Simulation summary

Within r2SCAN, CuSe₂Y (#10) is found to have a unit cell volume (8 atoms) of 184.9 Å³.
Within SevenNet-0 (machine-learned potential), AlFe₂Ni₂ (#166) is found to have a unit cell volume (hexagonal axes, Z = 3) of 174.5 Å³.
Within r2SCAN, BiCo₅Sc₁₂ (#71) is found to have a unit cell volume (36 atoms) of 708.8 Å³.
Within rSCAN, face-centered cubic Pt is found to have a unit cell volume of 61.36 Å³ and a number of atoms in the cell of 4.
Within r2SCAN, MoN₂Ti (#166) is found to have a unit cell volume (hexagonal axes, Z = 3) of 117.5 Å³.
AlCo₂Cu₃O₆ (#193) was studied in r2SCAN+U, where its unit cell volume equals 236.6 Å³ and its number of atoms in the cell equals 24.
O₈TiZr₃ (#215) was studied in PBEsol, where its unit cell volume (12 atoms) equals 129.3 Å³.
Within PET-MAD-S 1.6 (machine-learned potential), NbWTi2O8 (Imm2) is found to have a unit cell volume of 264.1 Å³ and a number of atoms in the cell of 24.
LaNi₂ScSi₂ (#164) was studied in r2SCAN, where its unit cell volume equals 105.2 Å³ and its number of formula units Z equals 1.
Within r2SCAN, GeNi₂Sc₆ (#71) is found to have a unit cell volume of 703.4 Å³, a number of formula units Z of 4 and a volume per atom of 19.54 Å³.
CsSe₃YZn (#63) was studied in r2SCAN+rVV10, where its unit cell volume (24 atoms) equals 712.6 Å³.
BRu (#194) was studied in r2SCAN, where its unit cell volume equals 40.55 Å³ and its number of atoms in the cell equals 4.